[experimental] FeGe2 (Fe2B type, I4/mcm, 12 atoms per cell): unit cell volume = 174 Å³